DFT results

Rh$_{2}$FeSb (I4/mmm) / r²SCAN / energy above the hull (EAH): 115 meV per atom / atomization energy per atom: 4.79 eV per atom / DOS at E$_{F}$: 0.49 per eV per atom / bare linear specific-heat coefficient γ$_{b}$: 4.64 mJ/(mol K²) / volumetric mass density: 10.71 g/cm^3 / SOC-corrected formation energy: -0.257 eV per atom